- WCl3Br (Immm): r²SCAN+rVV10 unit cell volume 485.7 Å³, number of atoms in the cell 20, volume per atom 24.28 Å³
- InScO3 (P63/mmc): PBEsol unit cell volume 127.8 Å³, number of atoms in the cell 10
- Sn5S3Se6Te (P3m1): rev-vdW-DF2 unit cell volume 387.2 Å³, number of formula units Z 1, volume per atom 25.82 Å³
- In2Ga3N3Sb2 (R3m): SOGGA unit cell volume (hexagonal axes) 532.7 Å³, number of formula units Z 3
- Sr2HfRuO6 (P4/mmm): PBEsol unit cell volume 128.1 Å³, number of formula units Z 1, volume per atom 12.81 Å³
- CoNiPd2 (P2/m): r²SCAN unit cell volume 207.0 Å³, number of atoms in the cell 16
- Sc2ZrGa2 (P4/mbm): PET-OMAD-S (machine-learned potential) unit cell volume 194.1 Å³, number of atoms in the cell 10
- MoNi5 (P-62m): MACE-MPA-0 (machine-learned potential) unit cell volume (Z = 1) 69.91 Å³, volume per atom 11.65 Å³
- SrCaGa4 (Imm2): r²SCAN unit cell volume 266.8 Å³, number of formula units Z 2
- Cs2Ac2Ta3NbO14 (P4mm): r²SCAN unit cell volume 353.1 Å³, number of formula units Z 1
- BaZnP2O7 (P-1): HSEsol unit cell volume (Z = 2) 282.7 Å³
- La4Ni3O10 (I4/mmm): SevenNet-l3i5 (machine-learned potential) unit cell volume 421.1 Å³, number of formula units Z 2
- Sr3MgPtO6 (R-3c): PBE unit cell volume (hexagonal axes) 920.8 Å³, number of atoms in the cell 66
- TcBe3 (P63/mmc): r²SCAN unit cell volume (8 atoms) 76.24 Å³
- α-PbO2 (Pbcn): MACE-MPA-0 (machine-learned potential) unit cell volume 172.8 Å³, number of atoms in the cell 12
- CaCN2 (R-3m): SevenNet-0 (machine-learned potential) unit cell volume (hexagonal axes, 12 atoms) 178.3 Å³
- In3Ga2P4Sb (Cm): r²SCANh unit cell volume 499.0 Å³, number of formula units Z 2
- ordered Ba0.8Sr0.2O (I4/m): PBEsol unit cell volume 397.9 Å³, number of atoms in the cell 20
- Cs6OI2 (Fm-3m): r²SCAN+rVV10 unit cell volume (Z = 4) 1933 Å³
- LaFe5P3 (Pnma): r²SCAN unit cell volume (Z = 4) 511.9 Å³
- In2GaS3 (Immm): r²SCAN unit cell volume (12 atoms) 255.4 Å³
- Zr2TiS2Se4 (C2/m): rev-vdW-DF2 unit cell volume 422.8 Å³, number of atoms in the cell 18
- Hf2TiMnAl3 (P6mm): r²SCAN (remark: doubtful) unit cell volume 121.0 Å³, number of atoms in the cell 7
- Ti2NbMo (Imm2): r²SCAN unit cell volume (8 atoms) 134.6 Å³
- Hg5Mg2Te7 (R-3m): PBEsol unit cell volume (hexagonal axes) 1130 Å³, number of atoms in the cell 42
- ZrMoTe8 (P422): PBE unit cell volume 303.1 Å³, number of atoms in the cell 10
- Y4IrAl3 (Pmm2): r²SCAN unit cell volume 192.0 Å³, number of atoms in the cell 8, volume per atom 24.00 Å³
- Ba3Au8 (Immm): r²SCAN unit cell volume (Z = 2) 588.9 Å³
- Mg2TaSe3 (P-3m1): PBEsol unit cell volume (6 atoms) 114.3 Å³
- Na3Ag3SbAs (R3m): r²SCAN unit cell volume (hexagonal axes) 589.5 Å³, number of atoms in the cell 24, volume per atom 24.56 Å³
- V2O5 (C2/m): r²SCAN+rVV10 unit cell volume 172.8 Å³, number of formula units Z 2
- Zn11Mn6Fe6O32 (C2/m): r²SCAN+U unit cell volume 1160 Å³, number of atoms in the cell 110